DFT results

| Crystal | Symmetry | Theory | N(E_F) [per eV per atom] |
|---|---|---|---|
| PtNi4W | #216 | r²SCAN | 0.72 |
| Sn3ZnMg3 | #65 | r²SCAN | 0.37 |
| Pt2Ge5 | #15 | r²SCAN | 0.22 |
| RhFe8Nb3 | #156 | r²SCAN | 1.04 |
| Fe4V | #84 | r²SCAN | 0.37 |
| MgScY2N | #123 | r²SCAN | 0.58 |
| Zn2Co4Mn2C | #139 | r²SCAN | 0.51 |
| Li7CuSi2 | Pnma | r²SCAN | 0.18 |
| VW | Pm-3m | r²SCAN | 0.86 |
| CrIn4Cl7 | #12 | r2SCAN+U+rVV10 | 0.25 |
| Al10Fe2Yb | #63 | r²SCAN | 0.38 |
| Hg2CuTi-type GaCrFe2 | - | r²SCAN | 0.80 |
| GaCo2Mg | #123 | r²SCAN | 0.45 |
| Ti3P | #82 | r²SCAN | 0.62 |
| TaPt4Be3 | P4/mmm | r²SCAN | 0.28 |
| Ag3Au3Zn10 | P-62m | r²SCAN | 0.18 |
| Au6Pd7Ca4 | #229 | r²SCAN | 0.26 |
| LaPd2SnSb | P4/nmm | r²SCAN | 0.59 |
| SnNi3 | #59 | r²SCAN | 0.57 |
| MnNiP6 | C2/m | r²SCAN | 0.19 |
| Sc4SnCBi | #63 | r²SCAN | 0.71 |
| Zn7Cu5Y | #44 | r²SCAN | 0.46 |
| Al2CuPt | #225 | r²SCAN | 0.21 |
| Zn4NiLa | #187 | r²SCAN | 0.54 |
| Pd2BaAs2 | #123 | r²SCAN | 0.25 |
| Mo3W | #123 | r²SCAN | 0.51 |
| Ti2ON | #123 | r²SCAN | 0.52 |
| Ta5Ga2Ge | I4/mcm | r²SCAN | 0.56 |
| Ta2V3Co | R-3m | r²SCAN | 0.77 |
| Ga2CuNi5 | #55 | r²SCAN | 0.65 |
| VMnNa2Se4 | #10 | r²SCAN | 0.34 |
| Ga2HgMg3Gd3 | #189 | r²SCAN | 0.37 |